Simulation summary

AgCu2F5 in Cmcm by r²SCAN -> E above hull 38 meV/atom, cohesive energy per atom 3.52 eV/atom, density 5.36 g cm⁻³
Sc5Zr4Ag in P4/mmm, #123 by r²SCAN -> ρλ along the worst axis 28.8 ×10⁻¹⁶ Ω m², spin polarization of the current -5 %
CuCoPu2O8 in Cmmm, #65 by r2SCAN+U -> cell volume per atom 12.0 Å³/atom
NaHgInCl6 in P-31c, #163 by r2SCAN+rVV10 -> E above hull 10 meV/atom, cohesive energy per atom 2.78 eV/atom, density 4.01 g cm⁻³, E_form (SOC) -1.395 eV/atom